First-principles data

formula, symmetry, case, theory, "near-Fermi-level density of states (DOS, window half-width ≈ 0.2 eV) [states/eV per atom]"
V3Cr5, P4/mmm, -, LAK, 0.617
Ti2NiLi5, I4/mmm, on the lattice of Ti2NiZn5, HSE06, 0.720